{"formula": "calcium thulium sulfide CaTm₂S₄", "sg": "Pnma", "xc": "r²SCAN", "volume of the conventional unit cell [Å³]": 640.1, "number of atoms in the cell": 28, "volume per atom [Å³]": 22.86}